DFT results

When TiTaO4 (I41/a) is calculated with r2SCAN+U, the B0 is 226 GPa.
We ran DFT-LDA on MoIrPt7 (Fmm2) and found that its B0 is 315 GPa.